According to r2SCAN, ZnPt(CN)4 (Immm) (no spin) has a density of 3.79 g/cm3 and a cohesive energy of 5.54 eV per atom.
At the HSE06 level, KAuO2 (Pmmm) shows a calculated band gap of 2.9 eV.
According to PBE, tetragonal Ti2Ni5Pt (I4/mmm) has a formation energy from the elements of -0.6 eV per atom.
At the r2SCAN level, trigonal Li2HfF6 (P-31m) shows a density of 5.21 g/cm3, a formation energy with respect to competing phases of -15 meV/atom and a cohesive energy of 5.36 eV per atom.